Computed values

| compound | symmetry | functional | Δn | refractive index n | experiment |
|---|---|---|---|---|---|
| triclinic BiF7Hg2Pb | P1 | HSE06, of the electrons alone, at long wavelengths | 0.227 | 1.713 | - |
| hexagonal BLi3O3 | P63/m | r2SCAN, of the electrons alone, at long wavelengths | 0.047 | 1.486 | - |
| monoclinic Br4Zr | P21/c | r2SCAN, of the electrons alone, at long wavelengths | 0.087 | 2.126 | - |
| monoclinic Br3GeIRb2 | Cm | r2SCAN, of the electrons alone, at long wavelengths | 0.393 | 2.169 | - |
| orthorhombic AlIO | Pmmn | r2SCAN, of the electrons alone | 0.299 | 2.044 | - |
| AsTeI | C2/m | r2SCAN, of the electrons alone, at long wavelengths | 1.428 | 3.559 | - |
| monoclinic BiGaSe3 | C2/m | r2SCAN, of the electrons alone, at long wavelengths | 0.124 | 3.350 | - |
| monoclinic S2SeZr | P21/m | r2SCAN, of the electrons alone | 0.622 | 2.864 | - |
| rhombohedral ClO6TaTe2 | R-3m | r2SCAN, of the electrons alone, at long wavelengths | 0.257 | 2.118 | - |
| tetragonal FMg2N | I41/amd | HSE06, of the electrons alone, at long wavelengths | 0.050 | 1.828 | - |
| CsBi2ClF6 | Amm2 | r2SCAN, of the electrons alone, at long wavelengths | 0.084 | 1.773 | - |
| rhombohedral F3In | R-3c | HSE06, of the electrons alone, at long wavelengths | 0.005 | 1.430 | refractive index 1.453 (at 589 nm, only one index listed) |